{"formula": "BaGdCuSe₃", "sg": "Cmcm, no. 63", "xc": "r2SCAN+rVV10 shifted to the HSE06 gap", "calculated absorption onset relative to the band gap [eV]": 0.66, "optical absorption edge at 10 μm⁻¹ (direct transitions only) [eV]": 3.17, "α at 589 nm (direct transitions only) [per μm]": 0.012, "ideal PCE at 0.5 μm absorber thickness (direct transitions only) [%]": 9.7}
{"formula": "SrLa2O4", "sg": "Pnma", "case": "at 300 K", "xc": "r2SCAN", "median mean free path of heat carriers [nm]": 4.8, "median vg of heat-carrying phonons [km s⁻¹]": 2.2, "median relaxation time of heat-carrying phonons [ps]": 2.4}
{"formula": "Rb₂Pu₂HfS₆", "sg": "C2/m, no. 12", "xc": "r2SCAN+rVV10", "electron occupation of the 4p subshell per rubidium atom": 6.0, "normalized first moment of the occupied Rb 4p projected density of states about the VBM [eV]": -11.44, "electron occupation of the 6d subshell per plutonium atom": 2.0, "electron occupation of the 5f subshell per plutonium atom": 5.3, "normalized first moment of the occupied Pu 5f projected density of states about the VBM [eV]": -0.60, "electron occupation of the 5d subshell per hafnium atom": 2.5}
{"formula": "CsRb₃K₂As₂", "sg": "P3m1, no. 156", "case": "under uniaxial strain of +1% in the [0001] direction", "xc": "SevenNet-0 (machine-learned potential)", "V/N [Å3/atom]": 43.7}
{"formula": "Sc₄CoIn₃", "sg": "P4/mmm, no. 123", "xc": "r2SCAN + spin-orbit coupling", "Co orbital magnetic moment (spin quantization axis along c) [μB]": 0.046, "Co orbital moment for magnetization along the a axis [μB]": 0.054}
{"formula": "Cs₃Li₂PuBr₉", "sg": "P3̄m1, no. 164", "xc": "r2SCAN+U", "distance to the convex hull [meV atom⁻¹]": 18, "crystal density [g cm⁻³]": 4.35}
{"formula": "AlVO4", "sg": "P-1", "xc": "r2SCAN", "V/N [Å3/atom]": 9.2}
{"formula": "Sr₃Fe₃SbSi₂O₁₄", "sg": "P321, no. 150", "xc": "r2SCAN+U", "percentage lattice strain Δa/a at 1% volume dilatation": 0.40, "percent c-axis strain at 1% volumetric strain": 0.21}
{"formula": "Pd₃RhTe₂", "sg": "Ibam, no. 72", "xc": "r2SCAN", "electron occupation of the 5p subshell per tellurium atom": 4.0, "occupied Te 5p band centre relative to EF [eV]": -4.87}
{"formula": "MnPt₂Cu₃", "sg": "Fddd, no. 70", "xc": "r2SCAN", "calculated energy band gap [eV]": 0.00}
{"formula": "Y2Zn15Al2", "sg": "R-3m", "xc": "r2SCAN", "bare Drude plasma energy [eV]": 4.31, "unscreened plasma energy (minimum over polarisation directions) [eV]": 4.05, "lowest bulk plasmon energy [eV]": 13.04, "total solar absorptance of an opaque surface [%]": 35, "visible light transmission (VLT) through a 10 nm film [%]": 10, "hyperbolic bandwidth [eV]": 0.00}
{"formula": "La₇Bi₃N₂", "sg": "I4/mmm, no. 139", "case": "P atom occupying a Bi lattice site (PBi) (9-fold site), 1 of 6 replaced", "xc": "HSE06", "D(E) averaged from about 0.4 eV below to about 0.4 eV above EF [states/eV per atom]": 0.594}